Simulation summary

| Formula | Symmetry | Case | Theory | Remark | Result |
|---|---|---|---|---|---|
| silver tin antimonide (Ag₄SnSb) | P4/mmm, tetragonal | biaxial ε_∥ = +1%, (110) plane | PBEsol+SOC | - | mean density of states in a window of roughly ±0.2 eV centred on E_F 0.335 states/eV per atom |
| h-BN | P63/mmc | C on N's site, in the growth that favours it most | r2SCAN+rVV10 with HSE06 band edges | further charges may be stable; The perfect crystal gains by a distortion that a defect or a carrier set off in another calculation, so it is probably unstable at 0 K, and these numbers are for the undistorted form | formation energy with the Fermi level at midgap 1.81 eV |
| black dioptase (CuSiO3) | R-3 | (11-20) surface, ending in 2 O over Si | DFT (r2SCAN) | - | E − E_VBM of occupied surface states 0.94 eV; energy of the lowest unoccupied surface state below the CBM 0.35 eV; mean tensile surface stress (τ_11 + τ_22)/2 -0.2 N/m |
| Zn-Ga-Al compound Zn₂Ga₃Al₂ | Immm, orthorhombic | - | DFT (r2SCAN) | - | Zn 3d partial density of states at the Fermi level per eV per Zn atom 0.010; Ga 4s partial density of states at the Fermi level per eV per Ga atom 0.086; Ga 4p partial density of states at the Fermi level per eV per Ga atom 0.25; Al 3p partial density of states at the Fermi level per eV per Al atom 0.25 |
| lanthanum cobalt gallium carbide (La₂CoGaC) | P4/mmm, tetragonal | - | DFT (r2SCAN) | - | compression modulus 83 GPa |
| Ba2PdTeO6 | C2/m | - | DFT (r2SCAN) | - | volume 15.0 Å³ per atom |
| C₁₇H₁₆O₂ | P2₁, monoclinic | - | r2SCAN+rVV10 | - | distance between the nearest hydrogen and oxygen atoms 0.98 Å; distance between the nearest carbon and hydrogen atoms 1.08 Å; distance between the nearest carbon and oxygen atoms 1.22 Å; closest C–C contact distance 1.39 Å |
| SnVO4 | Cmmm | - | DFT (r2SCAN) | - | crystallographic density D_x 5.92 g cm⁻³; E_compound − E_competing phases 43 meV atom⁻¹; cohesive energy (E_coh) 5.43 eV per atom |
| Pd-Au-In compound Pd₄AuIn₃ | P4/mmm, tetragonal | - | DFT (r2SCAN) | - | electron occupation of the 5p subshell per indium atom 2.1; occupied In 5p band centre relative to E_F -3.90 eV |
| corundum-type Al₂O₃(11−20)/V(110) interface | - | - | r2SCAN+rVV10 | this method failed a lab check: a work of adhesion's change between two substrates | W_sep 2.59 J m-2; effective work of adhesion min(W_sep, 2γ_metal) 2.59 J m-2; contact angle θ 96.5 deg |
| wurtzite ZnO | - | - | derived from HSE06 and from an estimate of the branch point (r2SCAN) | - | shifted BPE referenced to the top of the valence band 3.039 eV |
| Sc8FeSn2 | Immm | - | DFT (r2SCAN) | - | mean Bader charge on scandium atoms 1.09 e; mean Bader charge on iron atoms -3.47 e; mean Bader charge on tin atoms -2.61 e |